Computed values

orthorhombic Al₅As₃Se₃ in Pmm2, No. 25 by r²SCAN -> maximum thickness-shear electromechanical coupling coefficient k² 1.1 %, highest e31,f under substrate clamping 0.16 C/m², maximum energy harvesting figure of merit 0.33 GPa
tetragonal ordered MgSe₀.₅S₀.₅ in I4̄2d, No. 122 by r²SCAN -> maximum thickness-shear electromechanical coupling coefficient k² 4.0 %, highest e31,f under substrate clamping 0.27 C/m², maximum energy harvesting figure of merit 1.2 GPa
orthorhombic copper(III) oxide (Cu₂O₃) in Fdd2, No. 43 by r²SCAN -> maximum thickness-shear electromechanical coupling coefficient k² 0.6 %, highest e31,f under substrate clamping 0.34 C/m², maximum energy harvesting figure of merit 1.0 GPa
Cu2CrS4 in P-42m by r2SCAN+rVV10 and r2SCAN -> maximum thickness-shear electromechanical coupling coefficient k² 1.2 %, highest e31,f under substrate clamping 0.20 C/m², maximum energy harvesting figure of merit 0.65 GPa
rhombohedral magnesium sulfide (MgS) in R3m, No. 160 by r²SCAN -> maximum thickness-shear electromechanical coupling coefficient k² 6.6 %, highest e31,f under substrate clamping 0.41 C/m², maximum energy harvesting figure of merit 2.8 GPa
orthorhombic Y₂CrVO₈ in F222, No. 22 by r2SCAN+U and HSE06 -> maximum thickness-shear electromechanical coupling coefficient k² 1.2 %, highest e31,f under substrate clamping 0.58 C/m², maximum energy harvesting figure of merit 2.2 GPa
KSmP2S6 in P21 by r²SCAN -> maximum thickness-shear electromechanical coupling coefficient k² 1.1 %, highest e31,f under substrate clamping 0.19 C/m², maximum energy harvesting figure of merit 0.51 GPa